According to r2SCAN, Cd1 Lu1 Ni4 (No. 216) has a rigidity modulus of 72.9 GPa, a Young's modulus (Y) of 189 GPa, a Poisson coefficient of 0.30, a volumetric mass density of 10.6 g/cm3, a K of 155 GPa and a universal anisotropy index A^U of 0.09. According to r2SCAN, Bi2 Mg1 O6 Sn1 (No. 146) has an energy above the hull (EAH) of 31 meV/atom, an E_coh of 4.44 eV atom⁻¹, a volumetric mass density of 8.17 g/cm3 and a ΔE_f with SOC of -1.688 eV atom⁻¹. At the r2SCAN level, Al5 Co6 Ti1 (No. 65) shows a rigidity modulus of 123 GPa, a Young's modulus (Y) of 300 GPa, a Poisson coefficient of 0.22, a volumetric mass density of 6.35 g/cm3, a K of 178 GPa and a universal anisotropy index A^U of 0.25. At the HSE06+BSE level, scheelite LuNbO4 (I41/a) (remark: doubtful) shows an electron–hole binding energy of the lowest direct excitonic state of 0.788 eV, a lowest bright exciton energy of 4.952 eV and a BSE refractive index at 589 nm of 2.245. At the HSE06 level, Cu3 F4 O1 (No. 15) shows a computed E_g (direct) of 3.84 eV, a volumetric mass density of 5.08 g/cm3 and a ΔE vs. competing phases of 2 meV/atom. At the PBEsol+SOC level, Cu2 Ti1 (No. 227) shows a magnetization M of 0.57 μB per atom. At the PBEsol level, Mg3Al2SiO8 (Cm) shows a harmonic average of the effective mass of holes over crystal directions of 3.691 m_0. At the r²SCAN+rVV10 level, C8H12N2O3 (No. 4) shows a mean C Bader volume of 6.9 Å3, a mean H Bader volume of 5.5 Å3, a mean O Bader volume of 17.2 Å3 and a mean N Bader volume of 11.8 Å3. At the PBEsol level, Ag2PtCu2Al3 (Cmm2) shows a volumetric mass density of 8.871 g/cm3, a ⟨d_NN⟩ of 2.601 angstrom, a lattice parameter along the a axis of 5.737 angstrom, a unit-cell parameter b of 7.190 angstrom, a lattice parameter c of 5.617 angstrom and an average distance from the Ag site to its 12 nearest neighbors of 2.744 angstrom. At the r²SCAN+rVV10 level, a Pm-3m YZn(110)/Pm-3m Ca3BiN(110) junction shows a minimum distance across the interface d_min of 3.19 angstrom. At the r²SCANh level, Ba4 O19 Ta6 (No. 197) shows a computed E_g (direct) of 3.25 eV, a volumetric mass density of 7.27 g/cm3 and a ΔE vs. competing phases of 38 meV/atom. According to HISS, H2 S1 Se1 Y2(11-20) surface (No. 164) (9.4 Å thick layer) has a computed direct gap E_g,dir of 3.253 eV. At the r²SCAN+rVV10 level, C12H10ClFN2O2 (P-1) shows a bulk-to-shear modulus ratio of 2.68, a v_l of 3.41 km/s, a v_t of 1.70 km/s, an average sound velocity of 1.91 km/s, a Debye temperature θ_D of 264 K and a κ_ph,min of 0.82 W/m·K. According to WC, Sr2Mg2SiGe (P4mm) (remark: doubtful: it includes the strain energy of another functional's geometry) has a ΔH_f of -0.50 eV atom⁻¹. According to r2SCAN, ZnMoO4 (P2/c) has an electric field gradient V_zz at Zn of 2.39 ×10²¹ V/m², a quadrupole asymmetry parameter for zinc of 0.45, a Zn quadrupolar coupling constant C_Q (absolute value) of 7.06 MHz, a frequency of the uppermost Zn NQR line of 2.04 MHz, an electric field gradient V_zz at Mo of 10.1 ×10²¹ V/m² and a quadrupole asymmetry parameter for molybdenum of 0.82. At the HSE06 level, F substituting for O (F_{O}) in hexagonal Li2O2 (remark: further charges may be stable) shows an E(0/1-) - E_VBM of 1.50 eV and an E_CBM - E(0/1-) of 2.94 eV. At the r²SCAN+rVV10 level, the (110) surface of NaZn2F5 (Cmcm) shows a surface energy σ of 0.56 J m⁻². At the HSE06+SOC level, the In0.5Al0.3125Ga0.1875As/AlAs heterojunction, strained to In0.375Al0.625As (110) shows a conduction band discontinuity ΔE_c (positive if higher in AlAs) of 0.377 eV, a valence band discontinuity ΔE_v (positive if higher in In0.5Al0.3125Ga0.1875As) of 0.314 eV, a computed band gap of In0.5Al0.3125Ga0.1875As of 1.17 eV and a computed band gap of AlAs of 1.86 eV. At the PET-OMat-S (machine-learned potential) level, HfZrNi2Cu2Al2 (P-3m1) (2 + 2 superlattice) shows an atomic volume of 14.9 A^3/atom. At the r²SCAN with HSE06 band edges level, a Na antisite on the Er site (Na_{Er}) in Er1 Na1 S2 (No. 166) (at the chemical potential limit most favorable to the defect) shows a defect formation energy at the valence band maximum (q = 0) of 2.06 eV, a defect formation energy at the valence band maximum (q = -1) of 2.39 eV and a defect formation energy at the valence band maximum (q = -2) of 3.24 eV. At the r²SCAN+rVV10 with HSE06 band edges level, Eu substituting for Mg (Eu_{Mg}) in Ga2 Mg1 S2 Se2 (No. 166) shows an unpaired-spin count for q = +1 of 6 and an unpaired-spin count for q = 0 of 7. According to r²SCAN+SOC, As2 Rb3(110) surface (No. 15) (18.9 Å thick layer) (remark: doubtful: it includes the strain energy of another functional's geometry) has a surface energy σ of 0.23 J m⁻². At the r2SCAN level, Al8 Rh1 (No. 139) shows a rhodium 4d density of states at the Fermi energy per eV per rhodium atom of 0.62 and an aluminum 3p density of states at the Fermi energy per eV per aluminum atom of 0.31. According to PET-OMAD-S (machine-learned potential), Cu1 Rh1 (No. 129) has a ΔH_f of 0.03 eV atom⁻¹. According to r²SCAN+rVV10, a P6_3/mmc MoS2(0001)/I-42d AgAlS2(101) junction has a work of separation W_sep of 0.311 J m⁻², a minimum distance across the interface d_min of 2.72 angstrom and an interface dipole potential step ΔV of -0.316 eV. According to HSE06, Li1 Pr2 Rb1 S4 (No. 63) (remark: 4f levels left out) has a computed bandgap energy of 2.61 eV. At the r²SCAN+U level, a neutral missing Y atom (v_{Y}) in Cr1 O6 Te1 Y1 (No. 163) (Y-rich regime) shows a change in net magnetisation of 1 Bohr magnetons. At the r²SCAN+rVV10 level, C12H36Cl3CrO6S6 (No. 148) shows an electron DOS effective mass of 17 m_0, a N_C (300 K) of 1.7e+21 cm⁻³, a separation between the lowest conduction band and the next one of the same spin of 0.00 eV, an energy separation to the opposite-spin conduction band minimum of 0.26 eV, a m_h* of 34 m_0 and a valence band DOS mass of 9.6 m_0. At the r2SCAN level, Mg1 Mn4 Rh5 (No. 123) shows a magnetization M of 0.00 μB per atom. According to PBEsol, VTa (P4/nmm) has an ab-plane ρ × λ of 4.334 10⁻¹⁶ Ω m² and a ρ_0 × λ (∥ c) of 4.681 10⁻¹⁶ Ω m². According to RPA@PBEsol, Al1 Co1 Pt1 (No. 12) (remark: doubtful: it includes the strain energy of another functional's geometry) has a ΔH_f of -0.60 eV atom⁻¹. According to r2SCAN, Ca3 La3 Si4 (No. 38) has a mean net atomic charge of Ca from Bader analysis of 1.26 e and a mean net atomic charge of Si from Bader analysis of -1.67 e.